{"compound": "BaMg2In2", "space_group": "I4/mmm", "method": "r2SCAN meta-GGA", "energy above the hull (EAH) [meV atom⁻¹]": 0.0, "E_coh per atom [eV/atom]": 2.47, "density of states at the Fermi level [per eV per atom]": 0.44, "Sommerfeld parameter γ from the bare DOS at EF [mJ/(mol K²)]": 5.15, "density [g/cm3]": 4.62}
{"compound": "Ta2WRh", "space_group": "P4/mmm, No. 123", "method": "r2SCAN meta-GGA", "energy above the hull (EAH) [meV atom⁻¹]": 30, "E_coh per atom [eV/atom]": 7.63, "density of states at the Fermi level [per eV per atom]": 0.65, "Sommerfeld parameter γ from the bare DOS at EF [mJ/(mol K²)]": 6.08, "density [g/cm3]": 16.46, "formation energy per atom including spin-orbit coupling [eV/atom]": -0.303}